r2SCAN run on O₀.₆La₀.₂Al₀.₂ glass, N(O), avg. over sites (remark: the same calculation in HSE06 failed its lab check; a learned potential made the glass) finished: transition level ε(+/0) measured from the VBM = 1.05 eV, transition level ε(0/-) measured from the VBM = 1.24 eV, transition level ε(+/-) measured from the VBM = 1.14 eV
HSE06 run on RbLiHfS3 (Cmcm), interstitial H finished: transition level ε(+/-) measured from the VBM = 2.01 eV, transition level ε(+/-) measured down from the CBM = 0.50 eV